With DFT-r2SCAN, we obtain for α-tungsten(VI) oxide (P4/nmm, tetragonal) a unit cell volume of 112.1 Å³ and a number of atoms in the cell of 8.
With rev-vdW-DF2, we obtain for GaAl2BAs4 (P3m1, trigonal) a unit cell volume (8 atoms) of 170.1 Å³.